Computed values

Q: What does GGA-PBEsol give for monoclinic CoFe2Pt6Zr3 (C2/m)?
A: The cell volume V is 360.7 Å³ and the number of atoms in the cell is 24.

Task: estimate the r2SCAN+rVV10 result for orthorhombic BiTlMg (Cmcm).
Answer: unit cell volume (Z = 4) 347.8 Å³

Q: What does HSE give for orthorhombic NiYb2BaO5 (Immm)?
A: The unit cell volume is 238.5 Å³ and the number of atoms in the cell is 18.

Task: estimate the MACE-MPA-0 (machine-learned potential) result for monoclinic Sn4IrRuCa2 (Pm).
Answer: volume of the unit cell 181.9 Å³ and number of formula units Z 1

Q: What does r²SCAN give for cubic Ga5MgO8 (F-43m)?
A: The volume of the unit cell is 595.8 Å³ and the number of formula units Z is 4.

Q: What does r²SCAN give for orthorhombic Co2Gd3Ge3 (Cmcm)?
A: The unit cell volume is 628.5 Å³ and the number of atoms in the cell is 32.

Q: What does r²SCAN give for orthorhombic Zr2InScO4 (Cmmm)?
A: The conventional cell volume is 211.0 Å³, the number of atoms in the cell is 16 and the volume per atom is 13.19 Å³.

Q: What does r²SCAN give for cubic ZrSr6O8 (Fm-3m)?
A: The unit-cell volume (Z = 4) is 1044 Å³.

Task: estimate the GGA-PBEsol result for CoIr3Pt8 (C2/m).
Answer: unit cell volume (Z = 2) 347.3 Å³

Q: What does GGA-PBEsol give for orthorhombic Zn3PAs (Cmme)?
A: The unit cell volume is 375.8 Å³ and the number of atoms in the cell is 20.

Q: What does PET-MAD-S 1.6 (machine-learned potential) give for tetragonal Th4N4Br3Cl (I4mm)?
A: The cell volume is 509.1 Å³ and the number of formula units Z is 2.

Task: estimate the r²SCAN result for monoclinic Ag3CuP4Se4 (Pm).
Answer: volume of the conventional unit cell 262.0 Å³ and number of atoms in the cell 12